DFT results

r²SCAN+rVV10 gives 3R-molybdenum(IV) telluride a K/G of 1.46, a P-wave velocity VP of 3.15 km s⁻¹, a transverse speed of sound of 1.89 km s⁻¹, a mean sound velocity vm of 2.09 km s⁻¹, a characteristic Debye temperature Θ of 210 K and an amorphous limit of the lattice thermal conductivity of 0.44 W/m-K.
HSE06 gives Ge4 Ta3 Ti1 Zr4 (No. 121) a volume per atom of 18.4 A^3/atom.
r2SCAN gives Zr2GaP (Cmcm) (remark: metallic, and in good metals electrons carry most of the heat) a K/G of 1.99, a P-wave velocity VP of 5.88 km s⁻¹, a transverse speed of sound of 3.23 km s⁻¹, a mean sound velocity vm of 3.60 km s⁻¹, a characteristic Debye temperature Θ of 402 K and an amorphous limit of the lattice thermal conductivity of 0.97 W/m-K.
r2SCAN gives Ca1 Co2 Zn9 (No. 141) a calculated energy band gap of 0.00 eV.
r2SCAN predicts that Ga2 La2 O1 Sc2 (No. 139) has an ωp of 1.57 eV, a √⟨v_F²⟩ of 2.67 ×10⁵ m/s, a ρ0λ product of 58.7 ×10⁻¹⁶ Ω m², a min. plasma freq. of 1.54 eV, an ωp,max of 1.63 eV and a resistivity–mean free path product along the best axis of 52.7 ×10⁻¹⁶ Ω m².
r2SCAN predicts that Al1 Hf10 Nb1 Sb4 (No. 97) has a real part of the dielectric function at 633 nm of 1.7 and an imaginary permittivity ε″ at 633 nm of 21.
r2SCAN gives Ag1 B1 Pt4 (No. 15) a volume per atom of 14.6 A^3/atom.
HSEsol predicts that Be15 Cu8 Ga8 Pd1 Te32 (No. 81) has a volume per atom of 24.5 A^3/atom.